Q: What does r²SCAN give for YPd4As2 (Cmmm)?
A: The number of electrons in occupied 4p states per As atom is 3.6 and the centroid of the occupied As 4p PDOS (EF = 0) is -4.76 eV.

Q: What does r²SCAN give for YLi₂AtO₆ (R3̄, #148)?
A: The number of electrons in occupied 4d states per Y atom is 1.1, the occupied Y 4d band center relative to the valence band maximum is -2.42 eV, the number of electrons in occupied 6p states per At atom is 1.5, the occupied At 6p band center relative to the valence band maximum is -5.07 eV, the number of electrons in occupied 2p states per O atom is 5.0 and the occupied O 2p band center relative to the valence band maximum is -1.60 eV.

Task: estimate the r²SCAN result for SnRh₅Sc₆ (Immm, #71).
Answer: number of electrons in occupied 3d states per Sc atom 1.8, centroid of the occupied Sc 3d PDOS (EF = 0) -2.55 eV, number of electrons in occupied 4d states per Rh atom 8.4, centroid of the occupied Rh 4d PDOS (EF = 0) -2.81 eV, number of electrons in occupied 5s states per Sn atom 1.4 and centroid of the occupied Sn 5s PDOS (EF = 0) -8.28 eV

Q: What does r²SCAN give for Hg2F5 (P-1)?
A: The number of electrons in occupied 5d states per Hg atom is 9.7, the occupied Hg 5d band center relative to the valence band maximum is -4.19 eV, the number of electrons in occupied 2p states per F atom is 5.6 and the occupied F 2p band center relative to the valence band maximum is -2.43 eV.

Q: What does r²SCAN give for Sc6WSb2 (P-62m)?
A: The number of electrons in occupied 3d states per Sc atom is 1.8, the centroid of the occupied Sc 3d PDOS (EF = 0) is -1.53 eV, the number of electrons in occupied 5d states per W atom is 5.3, the centroid of the occupied W 5d PDOS (EF = 0) is -1.45 eV, the number of electrons in occupied 5s states per Sb atom is 1.6 and the centroid of the occupied Sb 5s PDOS (EF = 0) is -9.95 eV.

Q: What does r²SCAN give for Ba7Ti2Nb4O21 (R-3m)?
A: The number of electrons in occupied 2p states per O atom is 5.0 and the occupied O 2p band center relative to the valence band maximum is -1.83 eV.

Q: What does r²SCAN give for SrNF (C2/m)?
A: The number of electrons in occupied 2p states per N atom is 3.8, the occupied N 2p band center relative to the valence band maximum is -5.19 eV, the number of electrons in occupied 2p states per F atom is 5.8 and the occupied F 2p band center relative to the valence band maximum is -6.19 eV.

Task: estimate the r²SCAN+U result for PuPbO₄ (Pbcm, #57).
Answer: number of electrons in occupied 6s states per Pb atom 1.8, occupied Pb 6s band center relative to the valence band maximum -5.69 eV, number of electrons in occupied 6p states per Pb atom 0.8, occupied Pb 6p band center relative to the valence band maximum -3.59 eV, number of electrons in occupied 6d states per Pu atom 1.6 and occupied Pu 6d band center relative to the valence band maximum -3.97 eV